[DFT (r2SCAN)] B2Na2O10TeYb2 (P21/c, #14): effective mass of holes at 6° to the c-axis = 30 m₀
[r²SCAN+rVV10] Ge50S35Te15 glass (remark: a learned potential made the glass): Born effective charge averaged over Ge atoms = 2.14 e, Born effective charge averaged over S atoms = -2.29 e, Born effective charge averaged over Te atoms = -1.74 e
[r²SCAN+rVV10] F-43m GaN(110) covered by Fd-3m C(110): separation work = 2.75 J/m², shortest film–substrate distance = 1.49 angstrom
[HISS] B1 BaS, on the r2SCAN+rVV10 structure: calculated minimum vertical gap between the valence and conduction bands = 3.61 eV [measured: smallest direct gap = 3.94 eV (NaCl structure, 2 K, at X)]
[DFT (r2SCAN)] AgAl12Ga3 (P4/mmm, #123): ⟨V_Bader⟩(Ag) = 20.9 Å3, ⟨V_Bader⟩(Ga) = 19.2 Å3, ⟨V_Bader⟩(Al) = 15.7 Å3
[DFT (r2SCAN)] MnPt3 (Cmmm, #65) (remark: metallic, and in good metals electrons carry most of the heat): Pugh ratio (K/G) = 2.78, longitudinal sound velocity = 4.35 km s⁻¹, sound velocity v_T (shear mode) = 2.15 km s⁻¹, v_m = 2.41 km s⁻¹, θ_D = 291 K, κ_min = 0.79 W/(m·K)
[hybrid DFT (HSE06)] LaEuZnTaO6 (Pc): calculated electronic band gap E_g with SOC included = 1.90 eV
[DFT (r2SCAN)] Ga4PdRh5 (P4/mmm, #123): formation energy = -0.57 eV/atom
[DFT-PBEsol] Ca2Cl3O2 (C2/m, #12), -3% uniaxial strain along [100]: frequency of the lowest Γ-point optical mode (negative values denote imaginary frequencies) = 91.46 1/cm
[DFT (r2SCAN)] AuNNi3 (Pm-3m, #221): 3d-projected local density of states at the Fermi level per eV per nickel atom = 0.99, 5d-projected local density of states at the Fermi level per eV per gold atom = 0.095, 2p-projected local density of states at the Fermi level per eV per nitrogen atom = 0.45
[r²SCAN+rVV10] AlCuGeSe4 (I-4, #82): shear modulus G = 29 GPa, Young's modulus of elasticity = 73 GPa
[DFT-PBEsol] C2MoN2Zr3 (P-6m2, #187): intrinsic resistivity at 300 K = 37.5 μΩ·cm
[r²SCAN+D3(BJ)] PtSSe (R-3m, #166): unit cell dimension a = 3.623 angstrom, c = 32.06 angstrom
[DFT (r2SCAN)] Au3In4La(112) (P4/mmm, #123), outermost layer Au, subsurface 2 In: electron work function = 4.09 eV
[hybrid DFT (HSE06)] Ba3Bi2N2Sr3 (P63/mmc, #194): calculated energy band gap = 1.31 eV
[hybrid DFT (HSE06)] In2GaN3 (Cc), neutral Li interstitial, 36-atom cell: calculated largest eigenvalue gap in the neighborhood of the Fermi level = 1.144 eV, calculated HOMO-LUMO gap = 0.000 eV